Simulation summary

Zr2TaVGe2 in Immm
functional: MACE-MPA-0 (machine-learned potential)
VRH shear modulus G: 69.25 GPa
VRH Young's modulus: 178.7 GPa
ν (Hill average): 0.290
speed of sound (longitudinal, polycrystalline): 5.199 km/s
S-wave velocity of the polycrystalline material: 2.828 km/s
Debye temperature derived from elastic moduli: 359.1 K

Er$_{2}$Ni$_{2}$Sn in No. 127
functional: DFT (r2SCAN)
intraband plasma frequency: 4.19 eV
v$_{F}$,rms: 4.86 ×10⁵ m/s
ρλ: 14.8 ×10⁻¹⁶ Ω m²
plasma frequency along the direction where it is lowest: 3.38 eV
maximum plasma energy ħω_p: 5.46 eV
ρλ product along the best axis: 9.81 ×10⁻¹⁶ Ω m²

ScMg$_{3}$Pt$_{4}$ in No. 51
functional: DFT (r2SCAN)
optical dielectric constant (real part, 633 nm): -14
ε$_{2}$ at 633 nm: 17

LaCu$_{4}$ in No. 139
functional: DFT (r2SCAN)
optical dielectric constant (real part, 633 nm): -6.8
ε$_{2}$ at 633 nm: 15